First-principles data

Pd3H2 (space group P-3m1) by r²SCAN+rVV10 → unit cell volume 49.15 Å³, number of formula units Z 1
Cs₄Cd₂SeS₃ (space group Cm, monoclinic) by r2SCAN → unit-cell volume 724.2 Å³, number of formula units Z 2
MgNH (space group P4/nmm) by r2SCAN → unit cell volume (Z = 2) 68.10 Å³
HgZn₃Se₃Te (space group P3m1, trigonal) by r2SCAN → unit cell volume 205.4 Å³, number of atoms in the cell 8
W2Co3Cu (space group R-3m) by PET-OMat-S (machine-learned potential) → conventional cell volume (hexagonal axes, Z = 3) 221.1 Å³
RhSn₄ (space group C2/m, monoclinic) by r2SCAN → unit cell volume (Z = 6) 730.5 Å³
La₄PdPt₃P₂As₂O₄ (space group Fmm2, orthorhombic) by r2SCAN → unit cell volume (Z = 4) 1177 Å³
Y₂ReC₂ (space group Pnma, orthorhombic) by r²SCAN+rVV10 → cell volume (Z = 4) 329.4 Å³
NiAs-type NbS (space group P63/mmc) by HSE12s → unit cell volume (Z = 2) 60.80 Å³
InSbGeTe4 (space group R3m) by rev-vdW-DF2 → cell volume V (hexagonal axes, Z = 3) 638.4 Å³
SnGeSi₄ (space group Cm, monoclinic) by PET-OMAD-S (machine-learned potential) → unit cell volume (Z = 2) 269.5 Å³, volume per atom 22.46 Å³
Ta₂Mo₃IrAl₂ (space group P4mm, tetragonal) by PBEsol → conventional cell volume 124.4 Å³, number of atoms in the cell 8
Y₅Sc₄Ir₄ (space group I4/m, tetragonal) by r2SCAN → cell volume (Z = 2) 590.5 Å³
Cu2Te (space group C2/m) by r²SCAN+D3(BJ) → conventional cell volume (12 atoms) 220.6 Å³
RuCoNi₂Si₈ (space group Cm, monoclinic) by PET-OMat-S (machine-learned potential) → unit-cell volume 327.8 Å³, number of formula units Z 2, volume per atom 13.66 Å³
LiLa₂CoO₆ (space group P2₁/c, monoclinic) by r2SCAN → volume of the unit cell (Z = 2) 222.4 Å³, volume per atom 11.12 Å³